DFT results

| Crystal | Symmetry | Method | Remark | Highest optical phonon frequency at Γ [cm^-1] | measured |
|---|---|---|---|---|---|
| zinc blende aluminum phosphide | F4̄3m | DFT (PBEsol) | without LO-TO splitting | 436 | zone-centre TO phonon = 54.6 meV (300 K) |